Crystal; Space group; Case; Theory; E_vac − E_CBM [eV]; observed
tetragonal MoGaO₄; No. 109; (110) surface, 2 O termination above GaMo, from the bulk band edges; HSE06; 4.70; -
orthorhombic ZrZnMgO₄; No. 74; (110) surface, a half-occupied layer of Zn termination above MgZrO₄, from the bulk band edges; r²SCAN; 2.18; -
monoclinic C₁₂H₁₆CuN₄O₄; No. 14; (011) surface, H termination above 4 H (out of CH₄), C (out of CH₄) and C₂H, from the bulk band edges; r2SCAN+rVV10; 2.65; -
rhombohedral Al₃NaCs₂F₁₂; No. 166; (011̄2) surface, 2 F termination above F, from the bulk band edges; r²SCAN; 1.06; -
tetragonal MgK₂GeSe₄; No. 121; (100) surface, 11.9 Å thick layer; SCAN; 3.53; -
hexagonal AuK₅P₂; No. 194; (0001) surface, K termination above P, from the bulk band edges; r2SCAN+rVV10; 1.01; -
cubic NbCrSr₂O₆; No. 225; (110) surface, a half-occupied layer of O termination above Sr₂CrNbO₂, from the bulk band edges; r2SCAN+U; 3.59; -
BiTiSbO6; P-31c; (0001) surface, ending in half a plane of Bi over 3 O, from the bulk band edges; HSE06; 2.69; -
cubic TiZrBa₂O₆; No. 225; (100) surface, ZrTiO₄ termination above Ba₂O₂, from the bulk band edges; HSE06; 3.11; -
orthorhombic LaRbF₄; No. 62; (001) surface, Rb termination above F, from the bulk band edges; r²SCAN; -0.33; -
tetragonal VCuAg₂Te₄; No. 111; (111) surface, V termination above Te, from the bulk band edges; r2SCAN+rVV10; 4.03; -
monoclinic ZnC₄N₂S₄O₈F₁₂ (zinc bis(trifluoromethylsulfonyl)imide); No. 14; (101̄) surface, F (out of OF) termination above F (out of NF), C, F, O, SF, O, N (out of NF), CF, O (out of OF), F, O, S, Zn, S, O, F, OF, CF, NF, C, O, F, SF, O, O, SF, F, O, C, NF, CF, OF and F, from the bulk band edges; r2SCAN+rVV10; 1.81; -
BaCuO2; Cmcm; (111) surface, ending in half a plane of Cu over O, from the bulk band edges; HSE06; 2.68; -
monoclinic ZnHg₂Te₃; No. 9; (101) surface, Te termination above Hg₂ZnTe, from the bulk band edges; HSE06; 4.68; -
orthorhombic Ti₂NiO₅; No. 63; (110) surface, 2 O termination above O, from the bulk band edges; r2SCAN+U; 4.03; -
monoclinic SnInBa₂; No. 11; (100) surface, In termination above Ba, from the bulk band edges; HSE06; 2.86; -
triclinic YSc₃B₄O₁₂; No. 2; (11̄2) surface, 3 O termination above O, from the bulk band edges; r²SCAN; 2.50; -
antifluorite rubidium selenide; -; (110) surface, a half-occupied layer of Rb₂Se termination above Rb₂Se, from the bulk band edges; HSE06; 1.36; -
monoclinic In₂Ag₂Te₃S; No. 5; (110) surface, Ag termination above Te, from the bulk band edges; HSE06; 4.52; -
tetragonal VZrO₄; No. 88; (001) surface, 2 O termination above ZrV, from the bulk band edges; r2SCAN+U; 4.96; -
orthorhombic Ca₅Se₄S; No. 71; (010) surface, Ca₅Se₄S termination above Ca₅Se₄S, from the bulk band edges; r2SCAN+rVV10; 2.47; -
inverse perovskite potassium auride oxide; -; (100) surface, K₂O termination above KAu, from the bulk band edges; r2SCAN+rVV10; 2.01; -
LiN3; C2/m; (11-1) surface, ending in N over LiN, from the bulk band edges; HSE06; 1.51; -
GeSi3; Pmmn; (001) surface, 10.9 Å film, hydrogen-capped; EV93; 3.26; -
wurtzite cadmium selenide; -; (101̄0) surface, 3.7 Å thick layer; PBEsol; 3.89; CdSe (hexagonal, P63mc): surface electron affinity 4.95 eV
tetragonal Ge₃Si; No. 115; (001) surface, Ge termination above Ge and Si, from the bulk band edges; r²SCAN; 4.11; -
LaY2ScSe6; R3; (01-12) surface, ending in 2 Se over La, from the bulk band edges; r2SCAN+rVV10; 3.30; -
monoclinic MoMnSr₂O₆; No. 14; (001) surface, O termination above 2 Sr, from the bulk band edges; HSE06; 1.52; -
Sr2YSbO6; P21/c; (10-1) surface, ending in O over O and O, from the bulk band edges; r²SCAN; 1.57; -
orthorhombic Pt₂PdCaO₆; No. 65; (131) surface, O termination above PdPt, from the bulk band edges; r²SCAN; 4.26; -
orthorhombic ZnCd₂Se₂S; No. 36; (310) surface, CdSe termination above CdZnSeS, from the bulk band edges; HSE06; 4.39; -
orthorhombic Ga₅PAs₄; No. 44; (100) surface, 4.0 Å thick layer; LDA; 3.90; -